{"compound": "YPdGe2", "space_group": "Cmcm, orthorhombic", "method": "r²SCAN", "density [g/cc]": 7.30, "energy above the convex hull of competing phases [meV per atom]": 42, "cohesive energy per atom [eV/atom]": 4.75, "total density of states (TDOS) at EF [per eV per atom]": 0.29}
{"compound": "NaYSe2", "space_group": "R-3m, rhombohedral", "method": "GGA-PBE", "average volume per atom [Å^3/atom]": 26}